α-quartz SiO2 (space group #154), C dopant on an O site paired with the K interstitial by PBE0 (remark: C_O–K_i(+2) may not be converged) -> (2+/+) level relative to the valence band maximum 2.06 eV